PET-OMAD-S (machine-learned potential) predicts that HfTi (P4/mmm) has a bulk elastic modulus of 91 GPa.